According to r2SCAN, with independent particles, Ta2Os5SiB2 (space group P4/mbm) has a film k at 248 nm of 2.90 and a n_film(248 nm) of 2.94.